First-principles data

trigonal CsNa$_5$Bi$_2$ (space group #156) by PET-MAD-S 1.6 (machine-learned potential) -> cell volume (8 atoms) 296.1 Å³
InAl3As2Sb2 (space group Pmm2) by PET-MAD-S 1.6 (machine-learned potential) -> cell volume 219.0 Å³, number of atoms in the cell 8
Ti3Ru4Al (space group I4/mmm) by PET-OMAD-S (machine-learned potential) -> cell volume (Z = 2) 221.5 Å³
LiGaI4 (space group I-4) by PET-OMat-S (machine-learned potential) -> cell volume (Z = 2) 537.8 Å³, volume per atom 44.81 Å³
LiBiTeO6 (space group Imma) by r2SCAN+rVV10 -> cell volume (36 atoms) 550.4 Å³, volume per atom 15.29 Å³
orthorhombic NbTaB$_2$ (space group #26) by r2SCAN -> cell volume 90.71 Å³, number of atoms in the cell 8, volume per atom 11.34 Å³
rhombohedral Sc$_2$InAlN$_4$ (space group #160) by PET-MAD-S 1.6 (machine-learned potential) -> cell volume (hexagonal axes) 260.0 Å³, number of formula units Z 3
tetragonal hafnia (space group #137) by SCAN -> cell volume (Z = 2) 65.13 Å³, volume per atom 10.86 Å³
tetragonal Ag$_4$Hg (space group #87) by r2SCAN -> cell volume (10 atoms) 181.0 Å³
tetragonal Hf$_2$Si$_2$PI (space group #99) by optB86b-vdW -> cell volume 116.1 Å³, number of atoms in the cell 6
orthorhombic Mn$_2$CrTeS$_2$ (space group #72) by r2SCAN -> cell volume 544.1 Å³, number of atoms in the cell 24
BaCaCu4In2 (space group Pmm2) by HSE12s -> cell volume 180.3 Å³, number of atoms in the cell 8, volume per atom 22.54 Å³